Computed values

ScSeO [Cmce]; hybrid DFT (HSE06); unit-cell volume (Z = 8) 369.7 Å³
Al3ZnMg2 [R-3m]; DFT (r2SCAN); unit-cell volume (hexagonal axes) 321.5 Å³; number of atoms in the cell 18
PbSr2Ba2Te5 [Amm2]; DFT-PBEsol; unit-cell volume 1524 Å³; number of atoms in the cell 40; volume per atom 38.10 Å³
scheelite-type WPbO4; r²SCAN+rVV10; volume of the conventional unit cell (24 atoms) 354.7 Å³
ilmenite-type NaNbO3 [R-3]; SevenNet-l3i5 (machine-learned potential); volume of the conventional unit cell (hexagonal axes) 404.1 Å³; number of formula units Z 6
CeIBr2 [Cmcm]; r²SCAN+U; cell volume (Z = 4) 558.9 Å³
La2CI2 [P-3m1]; r²SCAN+D4; cell volume 160.5 Å³; number of atoms in the cell 5
BiSr3BaSb [Imm2]; SevenNet-0 (machine-learned potential); conventional cell volume 487.8 Å³; number of formula units Z 2
TaSiC2 [P6_3mc]; DFT-PBE; unit cell volume (8 atoms) 99.52 Å³
SnGe [I-4m2]; PBEsol+SOC; cell volume 90.86 Å³; number of atoms in the cell 4
MoHfN2 [P-6m2]; RPBE; volume of the conventional unit cell (4 atoms) 44.13 Å³
Be6Mn2Si [P-3m1]; DFT (r2SCAN); unit cell volume 159.7 Å³; number of formula units Z 2
PrNi4B [P6/mmm]; DFT (r2SCAN); cell volume V 153.1 Å³; number of formula units Z 2; volume per atom 12.76 Å³
InGaCl6 [C2]; rev-vdW-DF2; volume of the conventional unit cell 395.7 Å³; number of atoms in the cell 16; volume per atom 24.73 Å³
MgB12C2 [Imma]; DFT (r2SCAN); volume of the conventional unit cell 435.0 Å³; number of formula units Z 4; volume per atom 7.250 Å³
RuGeO4 [Cmmm]; BEEF-vdW; conventional cell volume 125.5 Å³; number of formula units Z 2
WHf15C16 [Im-3m]; DFT (r2SCAN); unit cell volume (64 atoms) 787.8 Å³
PtAl [Pmma]; EAM (force field); unit-cell volume 61.24 Å³; number of atoms in the cell 4
IrNiSi2 [P4mm]; DFT (LDA); unit cell volume (Z = 1) 49.63 Å³
GaZrSe3 [P-3m1]; r²SCAN+rVV10; cell volume V (Z = 2) 251.1 Å³
Mn8CrVHf6 [I4/mmm]; DFT-PBEsol (remark: doubtful); unit cell volume 453.4 Å³; number of formula units Z 2; volume per atom 14.17 Å³
BiNaF6 [P312]; DFT (r2SCAN); volume of the conventional unit cell (8 atoms) 123.5 Å³; volume per atom 15.43 Å³
V3AsTe3 [P6_3/m]; r²SCAN+rVV10; cell volume (Z = 2) 330.3 Å³
BeMgCsF5 [P1]; hybrid DFT (HSE06); cell volume V (8 atoms) 153.7 Å³